At the r2SCAN meta-GGA level, Y3FePd12 in P4/mmm shows an E_form of -0.68 eV atom⁻¹. At the r²SCAN+rVV10 level, C18H10Br2N2O2S in C2/c shows an E_form of -0.02 eV atom⁻¹. According to r2SCAN meta-GGA, HfTi2Nb4Mo in C2/m has an E_form of 0.00 eV atom⁻¹. According to r2SCAN meta-GGA, Rb4IrO4 in C2/m has an E_form of -1.34 eV atom⁻¹. According to SevenNet-l3i5 (machine-learned potential), TiCu2Ge in P4/mmm has an E_form of -0.19 eV atom⁻¹. At the RPA@r²SCAN level, K2AlH5 in P4/mmm shows an E_form of -0.32 eV atom⁻¹. According to r2SCAN meta-GGA, magnesium metagermanate ilmenite has an E_form of -2.34 eV atom⁻¹. Measurements on MgGeO3 (phase not stated) find a formation enthalpy of -1208.3 kJ/mol (298 K). According to DFT-LDA, PdAuNiIn in Pmmm (remark: doubtful: it includes the strain energy of another functional's geometry) has an E_form of -0.26 eV atom⁻¹. At the optPBE-vdW level, Cd3HgZn2Te5Se in Cm shows an E_form of -0.40 eV atom⁻¹. At the r2SCAN meta-GGA level, platinum manganese in P4/mmm shows an E_form of -0.76 eV atom⁻¹. According to r²SCAN+rVV10, K5InI6 in C2/m has an E_form of -1.49 eV atom⁻¹. According to DFT (PBEsol), Ca4MgPdSi2 in I4/mcm has an E_form of -0.52 eV atom⁻¹. At the OFR2 level, MgLaAgSiGe in C222_1 shows an E_form of -0.53 eV atom⁻¹. At the r²SCAN+rVV10 level, K2PbUSe4 in P2/m shows an E_form of -1.38 eV atom⁻¹. At the DFT-LDA level, Ba2SrCa in P4mm shows an E_form of 0.01 eV atom⁻¹. According to PET-OMat-S (machine-learned potential), Mg2Sc2Cd3Zn in P-4m2 has an E_form of -0.26 eV atom⁻¹. At the rev-vdW-DF2 level, Sr2Mo2CP2 in C2/m (remark: doubtful: it includes the strain energy of another functional's geometry) shows an E_form of -0.61 eV atom⁻¹. According to r2SCAN meta-GGA, FrK2As in P63cm has an E_form of -0.40 eV atom⁻¹. According to r2SCAN meta-GGA, SrY2ZnO5 in Pna21 has an E_form of -3.15 eV atom⁻¹. At the r²SCAN+U level, a substitutionally disordered alloy of Ni0.917Mg0.083Ta2O6 in P4_2/mnm shows an E_form of -2.83 eV atom⁻¹. According to DFT (PBEsol), Pd2Bi in Cmc2_1 has an E_form of -0.23 eV atom⁻¹. According to HSE06 hybrid DFT, Hf3TaC4 in Pmmm (remark: doubtful: it includes the strain energy of another functional's geometry) has an E_form of -1.01 eV atom⁻¹. At the N12 level, BaIrAs2 in R-3m (remark: doubtful: it relaxed to a cell whose proportions differ from the given one's by over 8%) shows an E_form of -0.67 eV atom⁻¹. At the r²SCAN+rVV10 level, TiTeSe4 in Imma shows an E_form of -0.63 eV atom⁻¹. According to optB88-vdW, cubic zirconia in Fm-3m has an E_form of -3.69 eV atom⁻¹. Experiment gives ZrO2 (monoclinic, P21/c) a formation enthalpy of -1100.6 kJ/mol (298 K). At the r2SCAN meta-GGA level, La2CuGe3 in Pmm2 shows an E_form of -0.79 eV atom⁻¹. According to r2SCAN meta-GGA, V3W5 in P4/mmm has an E_form of -0.09 eV atom⁻¹. According to r2SCAN meta-GGA, V2CoIrGe2 in Pm has an E_form of -0.44 eV atom⁻¹. At the HSE06 hybrid DFT level, BaGa2Ge2O8 in P2_1/c shows an E_form of -2.12 eV atom⁻¹. At the DFT-LDA level, SrCaZnAs2 in Cmc2_1 (remark: doubtful: it includes the strain energy of another functional's geometry) shows an E_form of -1.02 eV atom⁻¹. At the r2SCAN meta-GGA level, AgPdF4 in C2/m shows an E_form of -1.40 eV atom⁻¹. At the r²SCAN+rVV10 level, AmCl3·6H2O in P2/c shows an E_form of -1.34 eV atom⁻¹.